Calculated properties

When α′-Ag3In (-0.5% [111] uniaxial strain) is calculated with PET-OMAD-S (machine-learned potential), the min. optical phonon freq. at Γ (imag. as negative) is 89.71 cm⁻¹.
When S2SnSr (R-3m) (keeping the SrPbS2 lattice) is calculated with DFT-LDA, the min. optical phonon freq. at Γ (imag. as negative) is 64.37 cm⁻¹.
When MoP (molybdenum monophosphide) (I41md) is calculated with BEEF-vdW, the min. optical phonon freq. at Γ (imag. as negative) is 146.2 cm⁻¹.
We ran HISS on NiRhSc2 (P4/mmm) and found that its min. optical phonon freq. at Γ (imag. as negative) is 136.4 cm⁻¹.
We ran rev-vdW-DF2 on Ge2SiSn3 (I-4m2) and found that its min. optical phonon freq. at Γ (imag. as negative) is 48.05 cm⁻¹.
We ran HSE on Zr4C2SSe (P-6m2) and found that its min. optical phonon freq. at Γ (imag. as negative) is 103.3 cm⁻¹.
When GaAl3AsSb3 (R3m) is calculated with PET-OMAD-S (machine-learned potential), the min. optical phonon freq. at Γ (imag. as negative) is 38.44 cm⁻¹.
When HfS2Se2Sn (C2/m) is calculated with r²SCAN+rVV10, the min. optical phonon freq. at Γ (imag. as negative) is 40.42 cm⁻¹.
When Cd5S3Se3Zn (R3) is calculated with r²SCAN, the min. optical phonon freq. at Γ (imag. as negative) is 39.66 cm⁻¹.
We ran r²SCAN on MnPt5 (P4/mmm) (remark: not the ground state) and found that its min. optical phonon freq. at Γ (imag. as negative) is 49.29 cm⁻¹.
We ran GFN1-xTB (tight binding) on C5Si3 (Cm) and found that its min. optical phonon freq. at Γ (imag. as negative) is 261.2 cm⁻¹.
We ran GGA-PBEsol on MoN2V (Pnnm) and found that its min. optical phonon freq. at Γ (imag. as negative) is 121.6 cm⁻¹, its electron-phonon mass enhancement parameter λ is 0.840 and its electron MFP at 300 K is 3.495 nm.
When HgLi2SeSnTe3 (Cm) is calculated with HSE, the min. optical phonon freq. at Γ (imag. as negative) is 34.17 cm⁻¹.
When Cr3Ge (Pm-3n) is calculated with GGA-PBEsol, the min. optical phonon freq. at Γ (imag. as negative) is 159.4 cm⁻¹.
When HfO10Ta2W (P4mm) is calculated with HSE, the min. optical phonon freq. at Γ (imag. as negative) is 53.03 cm⁻¹.
When TiNbMo3Al3 (Pmm2) is calculated with PET-OMat-S (machine-learned potential), the min. optical phonon freq. at Γ (imag. as negative) is 63.20 cm⁻¹.
We ran GGA-PBEsol on ZnSiO3 (zinc metasilicate) (Amm2) and found that its min. optical phonon freq. at Γ (imag. as negative) is 73.11 cm⁻¹, its average electronic part of the relative permittivity is 2.904 and its polarization-averaged long-wavelength refractive index is 1.704. Experiment gives ZnSiO3 (amorphous) a refractive index of 1.65 (at 589 nm).
When L12 Pt3Sn (Pm-3m) (+1% biaxial strain in the (111) plane) is calculated with GGA-PBEsol, the min. optical phonon freq. at Γ (imag. as negative) is 83.91 cm⁻¹.
We ran r²SCAN on ordered Hg0.25Mg0.75Te (Amm2) (+2% [001] uniaxial strain, lateral dimensions fixed) and found that its min. optical phonon freq. at Γ (imag. as negative) is 24.83 cm⁻¹.
We ran MACE-MPA-0 (machine-learned potential) on BeZn4Se5 (I-4) and found that its min. optical phonon freq. at Γ (imag. as negative) is 75.45 cm⁻¹.
When Co9CuNbW (R3m) is calculated with SevenNet-0 (machine-learned potential), the min. optical phonon freq. at Γ (imag. as negative) is 78.81 cm⁻¹.
When Au3Ga2Zn (P4/mmm) is calculated with MACE-MPA-0 (machine-learned potential), the min. optical phonon freq. at Γ (imag. as negative) is 19.92 cm⁻¹.
We ran GGA-PBEsol on Li6S2Se (I4/mmm) ((001) biaxial strain, ε = -0.75%) and found that its min. optical phonon freq. at Γ (imag. as negative) is 118.8 cm⁻¹, its average electronic part of the relative permittivity is 4.129, its polarization-averaged long-wavelength refractive index is 2.032 and its Δn (ne − no) is 0.003.
When AgCuRhSi (F-43m) is calculated with HSE, the min. optical phonon freq. at Γ (imag. as negative) is 140.3 cm⁻¹.
We ran r²SCAN on NbV6 (R-3) and found that its min. optical phonon freq. at Γ (imag. as negative) is 118.0 cm⁻¹.
We ran r²SCAN+D4 on C6H6N2O4Se (Cc) and found that its min. optical phonon freq. at Γ (imag. as negative) is 26.57 cm⁻¹, its average electronic part of the relative permittivity is 2.880 and its polarization-averaged long-wavelength refractive index is 1.697.
We ran r²SCAN on ordered Mg0.5Zn0.5Te (P-4m2) and found that its min. optical phonon freq. at Γ (imag. as negative) is 44.92 cm⁻¹, its average electronic part of the relative permittivity is 6.237, its polarization-averaged long-wavelength refractive index is 2.497 and its Δn (ne − no) is -0.049.
When BrCs2IO8 (I-4m2) ((001) in-plane biaxial strain of +1.5%, no out-of-plane cell relaxation) is calculated with r²SCAN+D3(BJ)-ATM, the min. optical phonon freq. at Γ (imag. as negative) is -40.99 cm⁻¹, the average electronic part of the relative permittivity is 2.437, the polarization-averaged long-wavelength refractive index is 1.561 and the Δn (ne − no) is -0.005.
We ran EAM (force field) on Cu5Pt (P-62m) and found that its min. optical phonon freq. at Γ (imag. as negative) is 99.28 cm⁻¹.
When Al2CuSc (P4/mmm) is calculated with r²SCAN, the min. optical phonon freq. at Γ (imag. as negative) is 118.3 cm⁻¹.
We ran HSE on Al9CuRu2 (P-3m1) and found that its min. optical phonon freq. at Γ (imag. as negative) is 97.79 cm⁻¹.
We ran PET-MAD-S 1.6 (machine-learned potential) on Al4BiGa3P6 (R3m) and found that its min. optical phonon freq. at Γ (imag. as negative) is 31.70 cm⁻¹.